First-principles data

Task: estimate the PET-OMAD-S (machine-learned potential) result for monoclinic NbZrHfN$_{3}$ in C2, no. 5.
Answer: unit-cell volume 134.7 Å³ and number of atoms in the cell 12

Q: What does r2SCAN give for trigonal CuLi$_{2}$K$_{3}$F$_{9}$ in P$\bar{3}$m1, no. 164?
A: The unit cell volume (Z = 1) is 185.7 Å³.

Q: What does PBE give for cubic AlNiGe in F$\bar{4}$3m, no. 216?
A: The volume of the conventional unit cell is 180.6 Å³ and the number of formula units Z is 4.

Q: What does r2SCAN give for Ta3O4N in P21/m?
A: The volume of the conventional unit cell is 755.8 Å³ and the number of formula units Z is 8.

Task: estimate the r2SCAN+U result for MgAlCrO4 in Imma.
Answer: volume of the conventional unit cell 272.2 Å³ and number of atoms in the cell 28

Q: What does r2SCAN give for tetragonal GaCuHf$_{4}$ in I422, no. 97?
A: The cell volume V is 227.1 Å³ and the number of formula units Z is 2.

Q: What does r2SCAN give for monoclinic BiLaO$_{4}$ in P2/c, no. 13?
A: The unit cell volume is 179.3 Å³ and the number of atoms in the cell is 12.

Q: What does r2SCAN give for orthorhombic Y$_{2}$O$_{2}$S in Immm, no. 71?
A: The cell volume V (Z = 2) is 193.5 Å³ and the volume per atom is 19.35 Å³.